Simulation summary

* rhombic S: r2SCAN+rVV10 shifted to the HSE06 gap refractive index along the a axis at 589 nm 2.23, refractive index along the b axis at 589 nm 2.35, RI at 589 nm (along c) 2.58; vs experiment: refractive index 2.038 (native sulphur)
* RbEuCr2O8 in C2/m: DFT (r2SCAN) calculated minimum direct band gap 0.76 eV
* tetragonal RuRh₂Pt in No. 119, +0.5% uniaxial strain along [001]: mBEEF volume per atom 13.7 Å^3/atom
* ScTi2O5 in C2/c, (112) surface: DFT (r2SCAN) workfunction 3.95 eV
* cubic CoNi₇ in No. 225: PBEsol+DMFT largest persistent d-electron local moment in the paramagnet 1.372 Bohr magnetons, maximum instantaneous local moment of a d shell 1.790 Bohr magnetons
* orthorhombic Cs₂PdBi₂ in No. 63, (350) slab: DFT (r2SCAN) surface energy σ 0.19 J m-2
* triclinic C₈H₂₆Al₂N₄ in No. 2, +2% biaxial strain in the (001) plane: r2SCAN+D3(BJ)-ATM average electron effective mass 1.23 m_e
* orthorhombic Pd₅PtBi₂ in No. 55: DFT (r2SCAN) total DOS at the Fermi energy calculated with SOC 0.87 per eV per atom
* NdNbO₄(110) with a hexagonal GaN(101̄0) overlayer, lattice match 2: r2SCAN+rVV10 interface separation energy 1.42 J m-2, shortest film–substrate distance 1.89 Å, interface dipole 1.89 eV
* rhombohedral Sn₄SO₇ in No. 146, +1.5% shear strain between [0001] and [1-100]: hybrid DFT (HSE06) calculated lowest direct bandgap 1.704 eV, energy relative to the unstrained structure 0.754 meV/atom, tangential stress 1.330 GPa
* monoclinic K₂HfBr₄Cl₂ in No. 12: DFT (r2SCAN) r2SCAN band gap before spin-orbit correction 3.63 eV
* LaSbO3 in P21/m: hybrid DFT (HSE06) calculated Eg (1L) 3.38 eV